Formula; Space group; Case; Functional; Remark; Electron effective mass [electron masses]
alpha-AgGaO2; R-3m; +1.5% biaxial strain in the (0001) plane; MVS; -; 0.37
B7NP6; I-4m2, No. 119; ε_biax = -1.5% in the (001) plane; r2SCAN-L; -; 0.35
ZnPtNbLi; F-43m, No. 216; -; WC; -; 0.20
BaMn3P4O14; P21/c, No. 14; -; r2SCAN+U; -; 0.49
CsFr3BrCl3; Amm2, No. 38; -; DFT (r2SCAN); -; 0.37
delafossite ErKSe2; -; -; r2SCAN+rVV10; -; 0.51
DyPr3Cs4S8; R-3m, No. 166; -; r2SCAN+rVV10; -; 0.56
CdMnSe2; Cm; +0.8% biaxial strain in the (001) plane; DFT (LDA); -; 0.12
V2OF5; P1, No. 1; -; r2SCAN+U; -; 13.00
gamma-calcium metaphosphate; -; -; DFT (r2SCAN); -; 0.56
TlPbNpBr6; Cc; -; r2SCAN+rVV10; -; 27.00
Cu2As2O7; C2/c; -; DFT (r2SCAN); -; 4.00
NpSr2Cs2S6; C2/m, No. 12; -; r2SCAN+rVV10; -; 3.90
CdAlPTe; R3m; -; HSE12; -; 0.16
AgNaC2; P42/mmc, No. 131; -; DFT (LDA); -; 0.24
C15H18F2O4; P21; -; r2SCAN+rVV10; -; 20.00
V3NiO8; P1, No. 1; -; r2SCAN+U; -; 4.70
Zn4Mg3Se3Te4; R3m; -; DFT (r2SCAN); -; 0.16
C10H24CoN2O16S2; P-1; -; r2SCAN+U+rVV10; -; 5.60
CH4N2Se; P-421m, No. 113; -; rMGGAC; doubtful; 2.11
ZrK2H6; P-62m, No. 189; -; MS2; -; 1.52
CaCoB14; Imma; -; DFT (r2SCAN); -; 0.61
Al4CaSi2O11; Cc, No. 9; -; DFT (r2SCAN); -; 0.45
C6H14N2O10; P-1, No. 2; -; vdW-DF3-opt2; -; 4.95